Simulation summary

At the PBEsol, quasi-harmonic to first order, at constant pressure, with the electrons' part, if any level, YbAg4 (I4/m, #87) shows a heat capacity at constant pressure at 300 K by PBEsol of 131.0 J/(mol K).
At the PBEsol, quasi-harmonic to first order, at constant pressure level, TiMoP (P-62m, #189) shows a heat capacity at constant pressure at 300 K by PBEsol of 66.9 J/(mol K).
At the PBEsol, quasi-harmonic to first order, at constant pressure, with the electrons' part, if any level, double perovskite NaBa2IO6 shows a heat capacity at constant pressure at 300 K by PBEsol of 210 J/(mol K).
At the PBEsol, quasi-harmonic to first order, at constant pressure, with the electrons' part, if any level, CaTaN2 (R-3m, #166) shows a heat capacity at constant pressure at 300 K by PBEsol of 81.2 J/(mol K).
At the PBEsol, quasi-harmonic to first order, at constant pressure, with the electrons' part, if any level, VFeP (Pnma, #62) shows a heat capacity at constant pressure at 300 K by PBEsol of 64.8 J/(mol K).
At the PBEsol, quasi-harmonic to first order, at constant pressure level, PrB6 (Pm-3m, #221) shows a heat capacity at constant pressure at 300 K by PBEsol of 97.3 J/(mol K).
At the PBEsol, quasi-harmonic to first order, at constant pressure, with the electrons' part, if any level, Rb2Sr(TeO3)2 (R-3, #148) shows a heat capacity at constant pressure at 300 K by PBEsol of 241 J/(mol K).
According to PBEsol, quasi-harmonic to first order, at constant pressure, with the electrons' part, if any, Ra2ZrTiO6 (Amm2, #38) has a heat capacity at constant pressure at 300 K by PBEsol of 209 J/(mol K).
At the PBEsol, quasi-harmonic to first order, at constant pressure level, Cu2B2SeS3 (C2, #5) shows a heat capacity at constant pressure at 300 K by PBEsol of 160.8 J/(mol K).
At the PBEsol, quasi-harmonic to first order, at constant pressure, with the electrons' part, if any level, Ba2Ag3Ge5 (P-4m2, #115) shows a heat capacity at constant pressure at 300 K by PBEsol of 252 J/(mol K).
According to PBEsol, quasi-harmonic to first order, at constant pressure, with the electrons' part, if any, La3MgBi5 (P63/mcm, #193) has a heat capacity at constant pressure at 300 K by PBEsol of 232.2 J/(mol K).
At the PBEsol, quasi-harmonic to first order, at constant pressure, with the electrons' part, if any level, ZrPdP (Pnma, #62) shows a heat capacity at constant pressure at 300 K by PBEsol of 71.4 J/(mol K).
According to PBEsol, quasi-harmonic to first order, at constant pressure, SmB2C2 (P4/mbm, #127) has a heat capacity at constant pressure at 300 K by PBEsol of 72.5 J/(mol K).
According to PBEsol, quasi-harmonic to first order, at constant pressure, KLiMg2H6 (P-31m, #162) has a heat capacity at constant pressure at 300 K by PBEsol of 134 J/(mol K).
According to PBEsol, quasi-harmonic to first order, at constant pressure, with the electrons' part, if any, RbDyO2 (R-3m) has a heat capacity at constant pressure at 300 K by PBEsol of 89.6 J/(mol K).
At the PBEsol, quasi-harmonic to first order, at constant pressure level, NbWB2 (Amm2, #38) shows a heat capacity at constant pressure at 300 K by PBEsol of 75.6 J/(mol K).
At the PBEsol, quasi-harmonic to first order, at constant pressure, with the electrons' part, if any level, Ba3AsI3 (I4132, #214) shows a heat capacity at constant pressure at 300 K by PBEsol of 174.3 J/(mol K).
According to PBEsol, quasi-harmonic to first order, at constant pressure, Hf2Ti4CN (Immm, #71) has a heat capacity at constant pressure at 300 K by PBEsol of 169.6 J/(mol K).
At the PBEsol, quasi-harmonic to first order, at constant pressure, with the electrons' part, if any level, Yb3AuHg2Cd3 (P-62m) shows a heat capacity at constant pressure at 300 K by PBEsol of 235.8 J/(mol K).
According to PBEsol, quasi-harmonic to first order, at constant pressure, with the electrons' part, if any, ErPO4 (I41/amd) has a heat capacity at constant pressure at 300 K by PBEsol of 100.8 J/(mol K).
According to PBEsol, quasi-harmonic to first order, at constant pressure, Al2BC (R-3m, #166) has a heat capacity at constant pressure at 300 K by PBEsol of 74.4 J/(mol K).
According to PBEsol, quasi-harmonic to first order, at constant pressure, with the electrons' part, if any, Nb3AuZn (P213, #198) has a heat capacity at constant pressure at 300 K by PBEsol of 123.0 J/(mol K).
According to PBEsol, quasi-harmonic to first order, at constant pressure, with the electrons' part, if any, CaAu2Si2 (I4/mmm, #139) has a heat capacity at constant pressure at 300 K by PBEsol of 120.5 J/(mol K).